Computed values

| Compound | Space group | Theory | m_orb(Mn) for M ∥ [−0.58 1 −0.50] [μB] |
|---|---|---|---|
| TlMn(BO3)2 | P-1 | r2SCAN+SOC | -0.025 |